When Ge-site vanadium in Ge₃SeS₂ [No. 11] (2e (0.26, 0.25, 0.49), under optimal growth conditions for forming this defect) is calculated with r2SCAN+rVV10 with HSE06 band edges (remark: further charges may be stable), the defect formation enthalpy with the Fermi energy at midgap is 1.35 eV.

We ran r2SCAN+rVV10 with HSE06 band edges on Sn on Bi's site in orthorhombic Bi2Se3 [Pnma] (site 4c at 0.01 0.25 0.17, in the growth that favours it most) (remark: further charges may be stable) and found that its defect formation enthalpy with the Fermi energy at midgap is 0.49 eV.

When the point defect V_Cu in La₃CuO₂S₃ [No. 62] (at the allowed chemical potentials that minimize its formation energy) is calculated with r2SCAN with HSE06 band edges (remark: further charges may be stable), the defect formation enthalpy with the Fermi energy at midgap is 0.05 eV.

When the point defect V_In in Zn₃In₂Se₆ [No. 146] (lattice site 3a (0 0 0.5), growth environment most favourable for its incorporation) is calculated with r2SCAN+rVV10 with HSE06 band edges (remark: further charges may be stable), the defect formation enthalpy with the Fermi energy at midgap is 2.05 eV.

We ran r2SCAN with HSE06 band edges on the point defect N_S in defect chalcopyrite ZnGa₂S₄ (at the allowed chemical potentials that minimize its formation energy) and found that its defect formation enthalpy with the Fermi energy at midgap is 2.08 eV.

We ran r2SCAN with HSE06 band edges on Ce on Ca's site in CaAlO(BO3) [Ccc2] (in the growth that favours it most) (remark: further charges may be stable) and found that its defect formation enthalpy with the Fermi energy at midgap is -0.65 eV.

We ran r2SCAN with HSE06 band edges on the point defect La_Ca in ordered Sr₀.₅Ca₁.₅Ge [No. 26] (2b (0.5 0.43 0.04), allowed μ_i giving the lowest defect E_form) and found that its defect formation enthalpy with the Fermi energy at midgap is -0.02 eV.

We ran r2SCAN with HSE06 band edges on the point defect Hᵢ in monazite-type BiPO₄ (at the allowed chemical potentials that minimize its formation energy) and found that its defect formation enthalpy with the Fermi energy at midgap is 0.43 eV.